Calculations on Re2SSeTe2 (No. 156) with mTASK (remark: doubtful) yield a spin polarization near E_F of 74.64 %.
Calculations on Sc4S3 (No. 221) with r2SCAN, for the best-conducting or the mean polarisation (remark: above a zero of ε1 at 3.32 eV that is too damped to count) yield a ħω_p of the lowest plasmon (most conductive polarisation or polarisation average) of 12.60 eV.
With r2SCAN+SOC, we obtain for n-type conduction in BiInSeS2 (No. 11) (remark: The undoped crystal's own electrons and holes change the coefficient by 10 μV/K or more up to 10¹⁸ per cm³ at 900 K, and the second set's often at heavier doping and lower temperature too. Those values hang on the gap, and on giving electrons and holes the same relaxation time. r2SCAN usually makes a gap too narrow. HSE06 gives these bands a gap of 1.35 eV) a Seebeck coefficient (1e+18 cm⁻³ doping, 300 K) of -418 μV/K, a Seebeck coefficient (1e+19 cm⁻³ doping, 300 K) of -228 μV/K, a Seebeck coefficient (1e+20 cm⁻³ doping, 300 K) of -89 μV/K and a Seebeck coefficient (1e+21 cm⁻³ doping, 300 K) of -13 μV/K.
With r2SCAN, we obtain for CuRhIrS4 (No. 74) a bandgap calculated with spin–orbit coupling (SOC) of 0.00 eV.